When EuNi2P2 (I4/mmm, ThCr2Si2 type, approximate value, heavy-fermion mixed-valence compound) is measured, the Sommerfeld coefficient is 100 mJ/(mol K²).
When ThC is measured, the Sommerfeld coefficient is 2.9 mJ/(mol K²).
Researchers measured Zr0.87Hf0.13Zn2 (Fd-3m, MgCu2 type) and found that its Sommerfeld coefficient is 38 mJ/(mol K²).
When CrH0.97 (P63/mmc, NiAs type) is measured, the Sommerfeld coefficient is 4.5 mJ/(mol K²).
When YbAl2 is measured, the Sommerfeld coefficient is 12 mJ/(mol K²).
Researchers measured CeInPt4 (cubic, heavy fermion, C/T extrapolated to 0 K) and found that its Sommerfeld coefficient is 2500 mJ/(mol K²).
Researchers measured V3Rh and found that its Sommerfeld coefficient is 10 mJ/(mol K²).
When Nb is measured, the Sommerfeld coefficient is 8.5 mJ/(mol K²).
When NiSc2 (fcc) is measured, the Sommerfeld coefficient is 14 mJ/(mol K²).
Researchers measured YbFe4P12 (Im-3, filled skutterudite, approximate, C/T diverging below about 8 K) and found that its Sommerfeld coefficient is 299 mJ/(mol K²).
When CeCoIn5 is measured, the Sommerfeld coefficient is 300 mJ/(mol K²).
When Fe is measured, the Sommerfeld coefficient is 5 mJ/(mol K²).